First-principles data

Within GGA-PBEsol, tetragonal Co3Pt4Cu [P4/mmm, no. 123] is found to have a cell volume V (Z = 1) of 104.3 Å³.
B2 HfRu was studied in optB88-vdW, where its cell volume V (2 atoms) equals 33.88 Å³ and its volume per atom equals 16.94 Å³.
Within r²SCAN, trigonal RbNaPbF6 [P312, no. 149] is found to have a cell volume V (9 atoms) of 176.0 Å³.
Within r²SCAN, LiPd2F5 [Cc] is found to have a cell volume V of 403.5 Å³, a number of formula units Z of 4 and a volume per atom of 12.61 Å³.